Computed values

Crystal & Space group & Theory & Result \\
\hline
orthorhombic Sr$_3$Pt$_2$P$_3$ & Cmcm, orthorhombic & r2SCAN meta-GGA & avg. Bader charge (Sr) 1.42 e; avg. Bader charge (Pt) -0.92 e; avg. Bader charge (P) -0.80 e \\
C10H12N6O & C2/c & r2SCAN+rVV10 & avg. Bader charge (C) 0.61 e; avg. Bader charge (H) 0.09 e; avg. Bader charge (O) -0.52 e; avg. Bader charge (N) -1.10 e \\
CaHgO2 & R-3m & r2SCAN meta-GGA & avg. Bader charge (Ca) 1.60 e; avg. Bader charge (Hg) 0.79 e; avg. Bader charge (O) -1.20 e \\
hexagonal Mg$_4$Pt$_2$InAl & P-6m2, hexagonal & r2SCAN meta-GGA & avg. Bader charge (Mg) 1.53 e; avg. Bader charge (Pt) -3.72 e; avg. Bader charge (In) 0.01 e; avg. Bader charge (Al) 1.29 e \\
orthorhombic Nb$_{13}$W$_3$ & Amm2, orthorhombic & r2SCAN meta-GGA & avg. Bader charge (Nb) 0.18 e; avg. Bader charge (W) -0.77 e \\
NiAu2 & I4/mmm & r2SCAN meta-GGA & avg. Bader charge (Ni) 0.42 e; avg. Bader charge (Au) -0.21 e \\
orthorhombic Sr$_2$Au$_3$P & Fmmm, orthorhombic & r2SCAN meta-GGA & avg. Bader charge (Sr) 1.48 e; avg. Bader charge (Au) -0.74 e; avg. Bader charge (P) -0.74 e \\
tetragonal Ni$_2$CuAl & P4/mmm, tetragonal & r2SCAN meta-GGA & avg. Bader charge (Ni) -0.79 e; avg. Bader charge (Cu) -0.36 e; avg. Bader charge (Al) 1.94 e \\
W3Mo3Al2 & R32 & r2SCAN meta-GGA & avg. Bader charge (W) -0.72 e; avg. Bader charge (Mo) -0.24 e; avg. Bader charge (Al) 1.44 e \\
tetragonal SrSnSe$_2$ & P4/mmm, tetragonal & r2SCAN+rVV10 & avg. Bader charge (Sr) 1.50 e; avg. Bader charge (Sn) 0.89 e; avg. Bader charge (Se) -1.20 e \\
Sm2BiO2 & I4/mmm & r2SCAN meta-GGA & avg. Bader charge (Sm) 2.01 e; avg. Bader charge (Bi) -1.23 e; avg. Bader charge (O) -1.40 e \\
tetragonal SrCa$_2$Pt$_2$ & P4/mbm, tetragonal & r2SCAN meta-GGA & avg. Bader charge (Sr) 0.93 e; avg. Bader charge (Ca) 1.33 e; avg. Bader charge (Pt) -1.80 e \\